When Ba₂IrAu₃Sn₄ [P4̄m2] is calculated with DFT (r2SCAN), the distance between the nearest gold and tin atoms is 2.71 Å, the distance between the nearest iridium and tin atoms is 2.71 Å and the distance between the nearest barium and iridium atoms is 3.61 Å. We ran r2SCAN+rVV10 on RbSb₂Po₄ [P1̄] and found that its distance between the nearest antimony and polonium atoms is 2.92 Å and its distance between the nearest rubidium and polonium atoms is 3.72 Å. We ran DFT (r2SCAN) on Zn₄OS₃ [P4̄3m] and found that its distance between the nearest zinc and oxygen atoms is 2.04 Å and its distance between the nearest zinc and sulfur atoms is 2.32 Å. When Ba2Co9O14 [R-3] is calculated with r2SCAN+U, the distance between the nearest cobalt and oxygen atoms is 1.91 Å and the distance between the nearest barium and oxygen atoms is 2.84 Å. When YbHfRh₂ [P4/mmm] is calculated with DFT (r2SCAN), the distance between the nearest hafnium and rhodium atoms is 2.76 Å and the distance between the nearest ytterbium and rhodium atoms is 3.00 Å. When PbGeI4 [C2/m] is calculated with r2SCAN+rVV10, the distance between the nearest germanium and iodine atoms is 3.03 Å and the distance between the nearest lead and iodine atoms is 3.21 Å. We ran DFT (r2SCAN) on HfZr₂N [R3̄m] and found that its distance between the nearest zirconium and nitrogen atoms is 2.28 Å and its distance between the nearest hafnium and zirconium atoms is 3.22 Å. We ran DFT (r2SCAN) on TlUTeO₆ [Imma] and found that its distance between the nearest tellurium and oxygen atoms is 1.91 Å, its distance between the nearest uranium and oxygen atoms is 2.10 Å and its distance between the nearest thallium and oxygen atoms is 2.75 Å. When CeMn₂Al₁₀ [Cmcm] is calculated with DFT (r2SCAN), the distance between the nearest manganese and aluminum atoms is 2.57 Å, the first-neighbor distance r(Al–Al) is 2.61 Å and the distance between the nearest cerium and aluminum atoms is 3.15 Å. When LaAu3 [Fm-3m] is calculated with DFT (r2SCAN), the first-neighbor distance r(Au–Au) is 3.08 Å and the distance between the nearest lanthanum and gold atoms is 3.08 Å. We ran r2SCAN+rVV10 on Cu₂WS₄ [P4̄2m] and found that its distance between the nearest tungsten and sulfur atoms is 2.23 Å and its distance between the nearest copper and sulfur atoms is 2.30 Å. When Na₂AlF₅ [Cmcm] is calculated with DFT (r2SCAN), the distance between the nearest aluminum and fluorine atoms is 1.77 Å and the distance between the nearest sodium and fluorine atoms is 2.18 Å. When BaCu3Si2 [C2/m] is calculated with DFT (r2SCAN), the distance between the nearest copper and silicon atoms is 2.29 Å and the distance between the nearest barium and silicon atoms is 3.29 Å. We ran r2SCAN+rVV10 on Pb₅Sn₃Br₁₆ [Cm] and found that its distance between the nearest tin and bromine atoms is 2.96 Å and its distance between the nearest lead and bromine atoms is 2.99 Å. When Cs3Pb2CdBr9 [P-3m1] is calculated with r2SCAN+rVV10, the distance between the nearest cadmium and bromine atoms is 2.74 Å, the distance between the nearest lead and bromine atoms is 2.93 Å and the distance between the nearest cesium and bromine atoms is 4.03 Å. When SrCaFe(PO₄)₂ [P1̄] is calculated with r2SCAN+U, the distance between the nearest phosphorus and oxygen atoms is 1.52 Å, the distance between the nearest iron and oxygen atoms is 1.98 Å, the distance between the nearest calcium and oxygen atoms is 2.28 Å and the distance between the nearest strontium and oxygen atoms is 2.54 Å. When MgFe₄(PO₄)₄ [P1] is calculated with r2SCAN+U, the distance between the nearest phosphorus and oxygen atoms is 1.50 Å, the distance between the nearest iron and oxygen atoms is 1.87 Å and the distance between the nearest magnesium and oxygen atoms is 1.94 Å. When AgCrO3F [C2/m] is calculated with DFT (r2SCAN), the distance between the nearest chromium and oxygen atoms is 1.61 Å, the distance between the nearest chromium and fluorine atoms is 1.75 Å and the distance between the nearest silver and oxygen atoms is 2.21 Å. We ran r2SCAN+U on CaCoFeF6 [P42nm] and found that its distance between the nearest cobalt and fluorine atoms is 2.02 Å, its distance between the nearest iron and fluorine atoms is 2.03 Å and its distance between the nearest calcium and fluorine atoms is 2.20 Å. When C₁₈H₁₆MnN₅O₄ [P1̄] is calculated with r2SCAN+rVV10, the distance between the nearest carbon and hydrogen atoms is 1.08 Å, the first-neighbor distance r(N–N) is 1.18 Å, the distance between the nearest carbon and nitrogen atoms is 1.30 Å, the distance between the nearest carbon and oxygen atoms is 1.31 Å, the first-neighbor distance r(C–C) is 1.38 Å and the distance between the nearest manganese and oxygen atoms is 1.88 Å. We ran DFT (r2SCAN) on LaYAl [P6̄m2] and found that its distance between the nearest yttrium and aluminum atoms is 3.13 Å and its first-neighbor distance r(La–La) is 3.19 Å. We ran DFT (r2SCAN) on ReTc [P-6m2] and found that its distance between the nearest rhenium and technetium atoms is 2.72 Å. When LaZrZn₁₇ [R3m] is calculated with DFT (r2SCAN), the first-neighbor distance r(Zn–Zn) is 2.53 Å, the distance between the nearest zirconium and zinc atoms is 2.94 Å and the distance between the nearest lanthanum and zinc atoms is 3.14 Å. When BaSr₇Ca₄ [Cm] is calculated with DFT (r2SCAN), the distance between the nearest strontium and calcium atoms is 3.82 Å, the first-neighbor distance r(Sr–Sr) is 3.95 Å and the distance between the nearest barium and strontium atoms is 4.06 Å.